Y$_{3}$AlN(100) surface (Pm$\bar{3}$m, No. 221) by r²SCAN -> E$_{ad}$ (intact H$_{2}$, r2SCAN) -0.27 eV
YNi$_{4}$Si(110) surface (Cmmm, No. 65) by r²SCAN -> E$_{ad}$ (intact H$_{2}$, r2SCAN) -0.29 eV
YAlSi(130) surface (Cmcm, No. 63) by r²SCAN -> E$_{ad}$ (intact H$_{2}$, r2SCAN) -0.22 eV